According to Boltzmann equation in r²SCAN+rVV10, zinc blende GeSi has a share of the lattice thermal conductivity that is tunnelling between modes at 300 K by the Boltzmann equation in r2SCAN of 0.23 %, a ratio of the best direction's lattice thermal conductivity to the worst's at 300 K by the Boltzmann equation in r2SCAN of 1.00, a lattice thermal conductivity in its worst direction at 300 K by the Boltzmann equation in r2SCAN of 136.73 W/(m K), a mean width of the phonons, as a share of their frequency, at 300 K by the Boltzmann equation in r2SCAN of 0.16 % and a mean lattice thermal conductivity in r2SCAN with dispersion forces at 300 K of 136.7 W/(m K).
According to Boltzmann equation in r²SCAN, orthorhombic gadolinium gallium oxide Gd₃GaO₆ (space group Cmc2₁) has a share of the lattice thermal conductivity that is tunnelling between modes at 300 K by the Boltzmann equation in r2SCAN of 7.07 % and a mean width of the phonons, as a share of their frequency, at 300 K by the Boltzmann equation in r2SCAN of 2.02 %.
According to Boltzmann equation in r²SCAN, zinc blende gallium(III) nitride has a share of the lattice thermal conductivity that is tunnelling between modes at 300 K by the Boltzmann equation in r2SCAN of 1.00 %, a ratio of the best direction's lattice thermal conductivity to the worst's at 300 K by the Boltzmann equation in r2SCAN of 1.00, a lattice thermal conductivity in its worst direction at 300 K by the Boltzmann equation in r2SCAN of 224.11 W/(m K), a mean width of the phonons, as a share of their frequency, at 300 K by the Boltzmann equation in r2SCAN of 0.20 % and a mean lattice thermal conductivity in r2SCAN at 300 K of 224.0 W/(m K). Experiment gives GaN (P63mc) a thermal conductivity of 220 W/(m K).
According to Boltzmann equation in r²SCAN, manganese aluminum oxide spinel (space group Fd-3m) has a share of the lattice thermal conductivity that is tunnelling between modes at 300 K by the Boltzmann equation in r2SCAN of 4.04 % and a mean width of the phonons, as a share of their frequency, in r2SCAN at 300 K of 1.1 %.
At the Boltzmann equation in r²SCAN+rVV10 level, rhombohedral InZnSbSe (space group R3m) shows a share of the lattice thermal conductivity that is tunnelling between modes at 300 K by the Boltzmann equation in r2SCAN of 2.49 % and a mean width of the phonons, as a share of their frequency, at 300 K by the Boltzmann equation in r2SCAN of 4.07 %.
At the Boltzmann equation in r²SCAN level, CaRh2O4 (space group Pnma) shows a share of the lattice thermal conductivity that is tunnelling between modes at 300 K by the Boltzmann equation in r2SCAN of 3.36 %, a ratio of the best direction's lattice thermal conductivity to the worst's at 300 K by the Boltzmann equation in r2SCAN of 3.44, a lattice thermal conductivity in its worst direction at 300 K by the Boltzmann equation in r2SCAN of 7.53 W/(m K), a mean width of the phonons, as a share of their frequency, at 300 K by the Boltzmann equation in r2SCAN of 1.27 % and a mean lattice thermal conductivity at 300 K by the Boltzmann equation in r2SCAN of 14.69 W/(m K).
At the Boltzmann equation in r²SCAN level, CuAlSeS (space group I212121) shows a share of the lattice thermal conductivity that is tunnelling between modes at 300 K by the Boltzmann equation in r2SCAN of 2.38 %, a ratio of the best direction's lattice thermal conductivity to the worst's at 300 K by the Boltzmann equation in r2SCAN of 1.05, a lattice thermal conductivity in its worst direction at 300 K by the Boltzmann equation in r2SCAN of 4.97 W/(m K), a mean width of the phonons, as a share of their frequency, at 300 K by the Boltzmann equation in r2SCAN of 2.72 % and a mean lattice thermal conductivity at 300 K by the Boltzmann equation in r2SCAN of 5.12 W/(m K).
At the Boltzmann equation in r²SCAN level, rock-salt MgSe (space group Fm-3m) shows a share of the lattice thermal conductivity that is tunnelling between modes at 300 K by the Boltzmann equation in r2SCAN of 1.02 %, a ratio of the best direction's lattice thermal conductivity to the worst's at 300 K by the Boltzmann equation in r2SCAN of 1.00, a lattice thermal conductivity in its worst direction at 300 K by the Boltzmann equation in r2SCAN of 10.68 W/(m K), a mean width of the phonons, as a share of their frequency, at 300 K by the Boltzmann equation in r2SCAN of 3.22 % and a mean lattice thermal conductivity in r2SCAN at 300 K of 10.68 W/(m K).
According to Boltzmann equation in r²SCAN+rVV10, rhombohedral InCdSbSe (space group R3m) has a share of the lattice thermal conductivity that is tunnelling between modes at 300 K by the Boltzmann equation in r2SCAN of 1.27 %, a ratio of the best direction's lattice thermal conductivity to the worst's at 300 K by the Boltzmann equation in r2SCAN of 1.06, a lattice thermal conductivity in its worst direction at 300 K by the Boltzmann equation in r2SCAN of 5.64 W/(m K), a mean width of the phonons, as a share of their frequency, at 300 K by the Boltzmann equation in r2SCAN of 2.30 % and a mean lattice thermal conductivity at 300 K by the Boltzmann equation in r2SCAN of 5.85 W/(m K).
According to Boltzmann equation in r²SCAN, orthorhombic ruthenium silicide RuSi₂ (space group Cmce) has a share of the lattice thermal conductivity that is tunnelling between modes at 300 K by the Boltzmann equation in r2SCAN of 2.38 %, a ratio of the best direction's lattice thermal conductivity to the worst's at 300 K by the Boltzmann equation in r2SCAN of 1.14, a lattice thermal conductivity in its worst direction at 300 K by the Boltzmann equation in r2SCAN of 18.79 W/(m K), a mean width of the phonons, as a share of their frequency, at 300 K by the Boltzmann equation in r2SCAN of 0.38 % and a mean lattice thermal conductivity in r2SCAN at 300 K of 19.93 W/(m K).
According to Boltzmann equation in r²SCAN, tetragonal cadmium zinc selenide CdZn₄Se₅ (space group I-4m2) has a share of the lattice thermal conductivity that is tunnelling between modes at 300 K by the Boltzmann equation in r2SCAN of 1.82 %, a ratio of the best direction's lattice thermal conductivity to the worst's at 300 K by the Boltzmann equation in r2SCAN of 1.62, a lattice thermal conductivity in its worst direction at 300 K by the Boltzmann equation in r2SCAN of 5.32 W/(m K), a mean width of the phonons, as a share of their frequency, at 300 K by the Boltzmann equation in r2SCAN of 1.32 % and a mean lattice thermal conductivity at 300 K by the Boltzmann equation in r2SCAN of 7.51 W/(m K).
According to Boltzmann equation in r²SCAN, monoclinic scandium dioxide (space group C2/m) has a share of the lattice thermal conductivity that is tunnelling between modes at 300 K by the Boltzmann equation in r2SCAN of 1.03 %, a ratio of the best direction's lattice thermal conductivity to the worst's at 300 K by the Boltzmann equation in r2SCAN of 1.18, a lattice thermal conductivity in its worst direction at 300 K by the Boltzmann equation in r2SCAN of 22.35 W/(m K), a mean width of the phonons, as a share of their frequency, at 300 K by the Boltzmann equation in r2SCAN of 0.84 % and a mean lattice thermal conductivity in r2SCAN at 300 K of 24.4 W/(m K).